pyrochlore scandium pyrosilicate (Fd-3m), Al-on-Si substitution by the study of a defect (r2SCAN, along one configuration coordinate) → FWHM of the defect emission band at 300 K 0.72 eV, defect Huang-Rhys factor S 17.2
cubic O8Ti3Zn2 (P4332), Rh-on-Ti substitution by the study of a defect (r2SCAN, along one configuration coordinate) → FWHM of the defect emission band at 300 K 0.56 eV, defect Huang-Rhys factor S 10.8